We ran DFT-r2SCAN on tetragonal GaCuBaGe$_{2}$ in I-4m2 and found that its conventional cell volume (Z = 2) is 211.3 Å³. When monoclinic Ni$_{2}$SeS$_{5}$ in P2$_{1}$ is calculated with DFT-PBE, the conventional cell volume is 394.1 Å³, the number of formula units Z is 2 and the volume per atom is 24.63 Å³. When In4Al4AsP3Sb4 in R3m is calculated with SevenNet-l3i5+D3(BJ) (machine-learned potential), the conventional cell volume (hexagonal axes) is 1337 Å³, the number of atoms in the cell is 48 and the volume per atom is 27.84 Å³. We ran r2SCAN+U on monoclinic KMn$_{2}$O$_{4}$B in C2 and found that its conventional cell volume is 249.8 Å³, its number of formula units Z is 2 and its volume per atom is 15.61 Å³. We ran r2SCAN+D4 on triclinic GaCdAuTe$_{3}$ in P1 and found that its conventional cell volume (Z = 1) is 188.6 Å³. When Al3GaN2As2 in Fmm2 is calculated with revPBE+D3(BJ), the conventional cell volume (32 atoms) is 497.5 Å³. We ran PBEsol+D3(BJ) on cubic beryllium oxide in Pm-3n and found that its conventional cell volume is 101.2 Å³ and its number of formula units Z is 6. When triclinic BGGS in P1 is calculated with DFT-HSE06, the conventional cell volume (Z = 1) is 239.0 Å³.